DFT results

Formula; Space group; Case; Functional; Remark; Direction-averaged surface stress (tensile positive) [N/m]
BiOS; I4/mmm; (101) surface plane, top layer Bi, then O; r2SCAN+rVV10; -; 1.5
GdTl; P4/mmm; (001) surface plane, top layer a half layer of Gd, then Tl; DFT (r2SCAN); -; -0.6
MnZr2Se4; C2/m; (100) surface plane, top layer a half layer of Mn, then 2 Se; DFT (r2SCAN); -; -0.5
C28H28Br2Cd2N4O10; P-1; (101) surface plane, top layer O, then H; r2SCAN+rVV10; -; 0.2
Zr4C2TeSe; P-6m2; (0001) surface plane, top layer a half layer of Te, then Zr; DFT (r2SCAN); -; 3.7
Li6Nb2O7; P-1; (212) surface plane, top layer Li, then LiNbO; DFT (r2SCAN); -; 1.5
Sr6Ge5N2; Pmmn; (010) surface plane, top layer Ge, then Sr, Sr, Ge and N; DFT (r2SCAN); -; 0.2
BaCuBi; P6_3/mmc; (10-12) surface plane, top layer CuBi, then 2 Ba; r2SCAN+rVV10; -; 0.2
MoSi2-type Ti2Zn; I4/mmm; (101) surface plane, top layer Ti, then Zn; DFT (r2SCAN); -; 4.1
GaCrTaO6; P4_2nm; (100) surface plane, top layer 3 O, then GaCrTa; DFT (r2SCAN); -; -1.0
CuNb13O33; C2/m; (100) surface plane, top layer a half layer of O, then Nb, O, a half layer of O, NbO, O, a half layer of O and NbO2; DFT (r2SCAN); -; 3.3
theta-Ni2Si; P6_3/mmc; (10-10) surface plane, top layer a half layer of Ni, then NiSi; DFT (r2SCAN); -; 3.3
Sc6Sb5Se; C2/m; (131) surface plane, top layer Sc6Sb5Se, then Sc6Sb5Se; DFT (r2SCAN); -; 1.5
hexagonal close-packed Tc; -; (10-10) surface plane, top layer Tc, then Tc; DFT (r2SCAN); -; 3.5
V3GaN; Cmcm; (130) surface plane, top layer Ga, then 3 V; DFT (r2SCAN); -; 1.8
hexagonal Ge2Sb2Te5; P-3m1; (10-10) surface, ending in Te (out of SbTe2) over SbTe (out of SbTe2) and Ge2Te; r2SCAN+rVV10; -; 0.7
Lu2Cr2C3; C2/m; (001) surface plane, top layer Lu, then C; DFT (r2SCAN); -; 2.2
SmCuSi; P6_3/mmc; (0001) surface plane, top layer a half layer of Sm, then CuSi; DFT (r2SCAN); -; 0.2
Y2Pd; Pnma; (100) surface, ending in Y over Y and Pd; DFT (r2SCAN); -; 1.7
PrSiP3; Pna2_1; (110) surface plane, top layer a half layer of P, then SiP, Pr, Pr, P, SiP (out of SiP2) and P; DFT (r2SCAN); 4f levels left out; 0.2
BaAg3Al2; Cmcm; (100) surface plane, top layer a half layer of BaAg, then AgAl; DFT (r2SCAN); -; 0.8
Mg3Pd4Ga; I4/mmm; (001) surface, ending in half a plane of Mg over 2 Pd; DFT (r2SCAN); -; 1.8
Ca3Ir2C; C2/c; (101) surface, ending in Ca over Ir; DFT (r2SCAN); -; 1.2
YCoIn5; P4/mmm; (112) surface plane, top layer 2 In, then YCoIn; DFT (r2SCAN); -; 2.1
Ti6Ga2C; Fm-3m; (111) surface plane, top layer Ti3Ga, then C; DFT (r2SCAN); -; 1.8
AuBe5-type ZrCu5; -; (110) surface plane, top layer a half layer of Cu, then ZrCu3; DFT (r2SCAN); -; 2.1
Hf2Al3; Fdd2; (010) surface plane, top layer Al, then Hf; DFT (r2SCAN); -; 1.8